Compound	Symmetry	Case	Method	Remark	Result
Ga3AlBi3As	Pm	on the lattice of Ga3AlSb3As	DFT (PBEsol)	without LO-TO splitting	maximum zone-center phonon frequency (no LO-TO splitting) 353 1/cm
CuNiF6(01-12) surface	R-3	terminated by half a plane of F, with 2 F and CuNi beneath, from the bulk band edges	r2SCAN+U	-	valence band maximum below the vacuum level 10.48 eV
Li2Tl2STe3	C2	-	hybrid DFT (HSE06)	-	a-axis length 13.86 Å; lattice parameter b 6.389 Å; c lattice constant 6.231 Å; ρ 5.584 g/cc; mean nearest-neighbour distance 2.594 Å; angle β between the conventional lattice vectors a and c 115.4 °
CoInSn	F-43m	-	DFT (r2SCAN)	-	number of electrons in occupied 5s states per Sn atom 1.3; centroid of the occupied Sn 5s PDOS (EF = 0) -7.60 eV; number of electrons in occupied 5p states per Sn atom 2.7; centroid of the occupied Sn 5p PDOS (EF = 0) -3.40 eV
InAl2BSb4	P3m1	-	DFT (PBEsol)	-	frequency of the lowest Γ-point optical mode (negative values denote imaginary frequencies) 29.22 1/cm
AlCrGeSe5	P-1	-	r2SCAN+rVV10	-	largest local moment 2.95 μ_B; spontaneous magnetization 0.00 T; energetic preference for ferromagnetism over the lowest-lying alternative ordering -8 meV per magnetic atom
Cs2VF4	I4/mmm	-	r2SCAN+U	-	antiferromagnetic-to-paramagnetic transition temperature 27 K; mean-field transition temperature TMF 65 K; Curie–Weiss θ -66 K; energy span of the magnon dispersion 11 meV; spin-wave velocity along the fastest direction 5.1 km/s
C10H12N2O6SZn	C2/c	-	hybrid DFT (HSE06)	-	computed bandgap 3.94 eV
IrHBr4	C2/c	-	r2SCAN+rVV10 shifted to the HSE06 gap	-	long-wavelength refractive index 2.11; optical dielectric constant 4.45; refractive index at 589 nm 2.21; birefringence in the long-wavelength limit 0.179; double refraction for 589 nm light 0.208; Abbe's number 13
BaBe3O4	P-62c	-	DFT (r2SCAN)	-	magnetic moment per atom 0.00 μ_B/atom
Mn5Sb(PO4)6	P1	-	hybrid DFT (HSE06)	-	computed bandgap 2.63 eV
BiRhF6	R-3	-	DFT (r2SCAN)	-	bulk elastic modulus 26 GPa
Zr2Au3Ag	P4mm	-	DFT-LDA	doubtful: it includes the strain energy of another functional's geometry	formation energy per atom -0.53 eV/atom
Ba2HfSe2S2	I4/mmm	-	r2SCAN+rVV10	-	highest lattice vibrational frequency 460 1/cm; highest zone-center longitudinal optical phonon frequency 413 1/cm; ⟨ωph⟩ 137 1/cm; Debye temp. (from avg. phonon frequency) 264 K; largest phonon DOS gap 121 1/cm; ZPE 25.6 meV atom⁻¹
NiPtIrO6	P-31c	at T = 300 K	r2SCAN+U	-	median velocity of phonons carrying heat along the worst-conducting direction 1.6 km/s; median lifetime of heat-carrying phonons along the direction of lowest thermal conductivity 16 ps
TaMo2C3	P-6m2	-	DFT (PBEsol)	-	resistivity ρ at 300 K 24.2 micro-ohm cm